First-principles data

According to r2SCAN+rVV10, TiVS2Te2 (P-6m2) has a formation energy per atom of -0.9 eV per atom.
At the OFR2 level, InAl3N3Sb (Cm) (remark: doubtful: it includes the strain energy of another functional's geometry) shows a formation energy per atom of -0.7 eV per atom.
At the HSE06+D3 level, Te4O9 (P-3, trigonal) shows a formation energy per atom of -0.9 eV per atom.
According to r2SCAN+rVV10, Ag3ZrBr7 (Cm) has a formation energy per atom of -0.9 eV per atom.
According to r2SCAN, ZnBa2F8 (C2/m, monoclinic) has a formation energy per atom of -3.0 eV per atom.
At the HSE06 level, CdNaBr3 (R-3, rhombohedral) (remark: doubtful: it includes the strain energy of another functional's geometry) shows a formation energy per atom of -1.3 eV per atom.
At the r2SCAN level, RuCo6Mn5 (Cmmm, orthorhombic) shows a formation energy per atom of -0.1 eV per atom.
At the SevenNet-0 (machine-learned potential) level, KReF6 (Fm-3m) shows a formation energy per atom of -2.4 eV per atom.